Calculated properties

At the DFT-r2SCAN level, a (11-1) slab of LaPO [P2_1/m] shows a workfunction of 3.3 eV.

At the DFT-r2SCAN level, Hf4GeSi [I422] shows a G of 105 GPa, a Young modulus of 254 GPa, a Poisson ratio of 0.21, a calculated density of 12 g cm⁻³, a bulk modulus of 144 GPa and a universal anisotropy factor A_U of 0.09.

At the r2SCAN with HSE06 band edges level, antisite magnesium on the barium sublattice (MgBa) in monoclinic MgBa2Si2O7 shows an unpaired electron count at charge +1 of 1, an unpaired electron count at charge 0 of 0.00 and an unpaired electron count at charge -1 of 1.

At the DFT-r2SCAN level, a neutral vacancy on the oxygen sublattice (VO) in Nb4SrO11 [P6_322] (under O-rich growth conditions, lattice site 4f (1/3, 2/3, 0.03)) shows a formation energy without structural relaxation of 5.39 eV and a change in total magnetization of 0.0 μB.

According to DFT-r2SCAN, TmZnSn2 [P4/nmm] has a principal EFG component V_zz at the Zn site of -1.58 ×10²¹ V/m², a η of the EFG at Zn of 0.00, a Zn quadrupolar coupling constant C_Q (absolute value) of 4.65 MHz and a highest Zn NQR frequency of 1.40 MHz.

According to DFT-r2SCAN, Sc6MnGa5 [Immm] has a Curie point temperature of 291 K, a T_MF of 417 K, an asymptotic Curie temperature of 417 K and an energy span of the magnon dispersion of 159 meV.

According to r2SCAN with HSE06 band edges, substitutional manganese on the titanium site (MnTi) in TiSi2O6 [C2/c] (at the allowed chemical potentials that minimize its formation energy) (remark: further charges may be stable) has a formation energy (charge -1, Fermi level at VBM) of 3.92 eV and a formation energy (charge -2, Fermi level at VBM) of 8.51 eV.

At the DFT-r2SCAN level, RuNiF6 [R-3] shows a bulk modulus of 43 GPa.

At the r2SCAN+D3(BJ) level, C10H12P2O4 [P-1] (under 2 GPa) shows a V/N of 9 Å³ per atom.

According to optB88-vdW, TlScSSe [P-6m2] (remark: doubtful) has an average electron effective mass of 1.05 mₑ.

At the DFT-r2SCAN level, GaNb5P2 [I4/mcm] shows a L* value of 78, a CIELAB a* of 0.00, a b* value of 5 and a C* of 5.

At the DFT-r2SCAN level, CaC2O2N2 [R3c] shows a powder SHG coefficient of 2.43 pm/V, a largest second-harmonic generation d coefficient for all-parallel polarisations of 3.52 pm/V and a Miller's rule coefficient Δ of 0.247 pm/V.

At the r2SCAN+rVV10 with HSE06 band edges level, F on Se's site in Ge8Se7S [P-1] (site 2i at 0.03 0.52 0.15) shows an E(+/-) - E_VBM of 0.80 eV and an E_CBM - E(+/-) of 0.61 eV.

At the DFT-r2SCAN level, Ga4Y [P2_1/m] shows a plasma frequency ω_p of 4.23 eV, a Fermi velocity v_F (rms) of 7.54 ×10⁵ m/s, a ρ_0 × λ of 22.2 ×10⁻¹⁶ Ω m², a minimum plasma frequency of 2.50 eV, a maximum plasma energy ħω_p of 5.06 eV and a resistivity × MFP along the best axis of 15.9 ×10⁻¹⁶ Ω m².

At the DFT-r2SCAN level, Y2Zr4Zn3N3 [C2/c] shows an average Bader volume of Y of 16.1 Å3, an average Bader volume of Zr of 14.7 Å3, an average Bader volume of Zn of 24.0 Å3 and an average Bader volume of N of 13.3 Å3.

At the DFT-r2SCAN level, PbMoO3(SeO3) [P-1] shows a hull distance of 0.0 meV per atom, a cohesive energy of 4.69 eV/atom, a calculated density of 5.98 g cm⁻³ and a SOC-corrected formation energy of -1.531 eV/atom. Experimentally, PbMoO3(SeO3) (triclinic) has a density of 6.071 g/cm³ (calculated from X-ray cell).

According to DFT-r2SCAN, the (112) surface of Hf2Pt2InSb [I-42d] (ending in 2 Hf over 2 Pt and, on the other side, ending in InSb over 2 Pt) has a mean specific surface energy of 1.66 J/m² and a mean direction-averaged surface stress (tensile positive) of 0.8 N/m.

At the r2SCAN+U level, BaV2O14H2Se4 [P2_1/c] shows a valence-band effective DOS at 300 K of 2.7e+20 cm^-3, an energy offset ΔE to the next same-spin valence band of 0.00 eV and an absolute VBM↑–VBM↓ separation of 1.47 eV.

According to DFT-r2SCAN, Ga3IrCo2Zr3 [P-62m] has a plasma frequency ω_p of 2.73 eV, a Fermi velocity v_F (rms) of 2.74 ×10⁵ m/s, a ρ_0 × λ of 19.1 ×10⁻¹⁶ Ω m², a minimum plasma frequency of 2.32 eV, a maximum plasma energy ħω_p of 3.39 eV and a resistivity × MFP along the best axis of 12.4 ×10⁻¹⁶ Ω m².

At the DFT-r2SCAN level, PtPdIrRu [P4mm] shows a G of 138 GPa, a Young modulus of 355 GPa, a Poisson ratio of 0.29, a calculated density of 17.1 g cm⁻³, a bulk modulus of 279 GPa and a universal anisotropy factor A_U of 0.21.

According to DFT-r2SCAN, In2Mg8Sb [C2/m] has a bulk modulus of 45 GPa.

At the DFT-r2SCAN level, Hf2Ti3In2 [C2/m] shows a second-order elastic constant C46 of -14.7 GPa.

At the r2SCAN+rVV10 level, AgPmSrTe3 [P2_1/m] shows a principal EFG component V_zz at the Ag site of 1.90 ×10²¹ V/m², a η of the EFG at Ag of 0.20, a principal EFG component V_zz at the Sr site of -2.25 ×10²¹ V/m², a η of the EFG at Sr of 0.36, a Sr quadrupolar coupling constant C_Q (absolute value) of 16.6 MHz and a highest Sr NQR frequency of 2.74 MHz.

At the PET-OMat-S (machine-learned potential) level, PbRbSbCl6 [P312] shows a bulk modulus of 11 GPa.

According to DFT-PBEsol, Al3CuCa2 [P6_3/mmc] has a bulk modulus of 63 GPa.

According to DFT-r2SCAN, BaMnWO6 [P312] has a frequency of the lowest Γ-point optical mode (negative values denote imaginary frequencies) of 67.55 cm-1.

According to r2SCAN+U, V9O17 [P-1] has a bulk modulus of 214 GPa.

At the DFT-r2SCAN level, Zn8Cu4Mg [I4/mmm] shows a heat of formation of -0.1 eV/atom.

According to DFT-r2SCAN, Co2TaB2 [P2_1/m] has a mean Bader charge on tantalum atoms of 1.65 e, a mean Bader charge on cobalt atoms of -0.30 e and a mean Bader charge on boron atoms of -0.53 e.

According to r2SCAN+U, Ag3CuPd3O8 [C2/m] has a principal EFG component V_zz at the Cu site of 19.0 ×10²¹ V/m², a η of the EFG at Cu of 0.17, a Cu quadrupolar coupling constant C_Q (absolute value) of 101 MHz and a highest Cu NQR frequency of 50.9 MHz.

According to r2SCAN+rVV10, tetragonal Mo5Si3(100)/fcc Th(100) has a work of separation W_sep of 3.52 J/m², a shortest interatomic distance across the interface of 2.78 Å and a contact potential difference of 0.78 eV.

According to DFT-r2SCAN, Al2GaAg3 [P2_1/m] has an optical absorption per unit volume of a small spherical particle in water between 400 and 700 nm of 8.6 μm²/μm³ and an optical absorption per unit volume of a small spherical particle in water between 700 and 1350 nm of 3.0 μm²/μm³.